Computed values

We ran r²SCAN on Fr2Pb2Ge2O7 (P-3m1) and found that its calculated bandgap energy is 3.78 eV.

When BeAg2GeTe3S (P1) is calculated with r²SCANh, the calculated bandgap energy is 1.36 eV.